- Re3Co5 [Pmm2]: DFT (LDA) unit-cell volume (Z = 1) 93.54 Å³
- YbCsSe2 [P6_3/mmc, hexagonal]: DFT-PBEsol unit cell volume 241.3 Å³, number of formula units Z 2
- CoTi [R-3m, rhombohedral]: DFT-PBE unit cell volume (hexagonal axes) 237.3 Å³, number of atoms in the cell 18
- ZnMgO2 [C2/m, monoclinic]: rigid-ion Morse (force field) volume of the conventional unit cell 74.29 Å³, number of atoms in the cell 8